Simulation summary

Ca₂SiS₄ (P2₁/m); r²SCAN; hull distance 49 meV/atom; energy of cohesion 4.67 eV per atom; mass density 2.52 g/cm^3
C₄H₈Cl₂CoO₂ (C2/c); r2SCAN+rVV10; hull distance 171 meV/atom; energy of cohesion 4.18 eV per atom; mass density 2.08 g/cm^3
AcInO3 (Pnma); r²SCAN; hull distance 0.0 meV/atom; energy of cohesion 5.68 eV per atom; mass density 8.79 g/cm^3; E_form (SOC) -2.786 eV per atom
SrIrGe (P4/nmm); r2SCAN+rVV10; hull distance 17 meV/atom; energy of cohesion 5.18 eV per atom; mass density 8.15 g/cm^3; E_form (SOC) -0.633 eV per atom
HgCoV₂O₇ (C2); r2SCAN+U; hull distance 2 meV/atom; mass density 5.40 g/cm^3; E_form (SOC) -1.835 eV per atom
RbNaGe₂As₂ (P3m1); r2SCAN+rVV10; hull distance 49 meV/atom; energy of cohesion 3.06 eV per atom; mass density 4.34 g/cm^3
CaSiN₂ (P2₁/c); r²SCAN; hull distance 25 meV/atom; energy of cohesion 5.51 eV per atom; mass density 3.18 g/cm^3
Na2NiPuO6 (P21/c); r2SCAN+U; hull distance 77 meV/atom; mass density 6.45 g/cm^3; E_form (SOC) -2.022 eV per atom